DFT results

GeSn (Pmna) by PET-OMAD-S (machine-learned potential) → volume of the conventional unit cell 226.4 Å³, number of formula units Z 4
Sr2BiTaO6 (strontium bismuth tantalum oxide) (Fm-3m) by SCAN → volume of the conventional unit cell (40 atoms) 613.7 Å³
In3BrCl3 (Pm-3m) by r2SCAN+rVV10 → cell volume 216.2 Å³, number of formula units Z 1
Li3Ag2F4 (lithium silver fluoride) (P-3m1) by r²SCAN → cell volume (9 atoms) 92.25 Å³, volume per atom 10.25 Å³
BaAu3Tl3 (Pmmn) by r2SCAN+D3(BJ)-ATM → unit cell volume (14 atoms) 363.8 Å³
ZrWS2Se2 (Pm) by PBE+D3(BJ) → unit cell volume 247.9 Å³, number of formula units Z 2
V4GaGeC2 (P-6m2) by MACE-MPA-0 (machine-learned potential) → conventional cell volume 94.83 Å³, number of atoms in the cell 8
MgRh2S4 (Fd-3m) by r²SCAN → unit cell volume 1034 Å³, number of formula units Z 8
TlLuSe2 (thallium lutetium selenide) (R-3m) by r2SCAN+rVV10 → unit cell volume (hexagonal axes) 330.8 Å³, number of atoms in the cell 12
BeHg3Zn2Te6 (beryllium mercury zinc telluride) (Cm) by PET-MAD-S 1.6+D3(BJ) (machine-learned potential) → cell volume 726.7 Å³, number of atoms in the cell 24
ZrNb2Rh5 (Pbam) by r²SCAN → conventional cell volume (16 atoms) 251.5 Å³, volume per atom 15.72 Å³
Cr5Te8 (chromium telluride) (P-3m1) by PET-OMat-S (machine-learned potential) → volume of the conventional unit cell 327.2 Å³, number of atoms in the cell 13
ZrCrMo5P4 (zirconium chromium molybdenum phosphide) (Amm2) by SevenNet-l3i5 (machine-learned potential) → conventional cell volume (22 atoms) 325.7 Å³
LuGa2AlS6 (lutetium gallium aluminum sulfide) (R3) by r²SCAN → cell volume V (hexagonal axes) 585.8 Å³, number of formula units Z 3
NaCaPr6Ni16In16 (C2/m) by GGA-PBEsol → conventional cell volume 1576 Å³, number of atoms in the cell 80
antimony selenide bromide (Pnma) by r2SCAN+rVV10 → unit cell volume (Z = 4) 346.9 Å³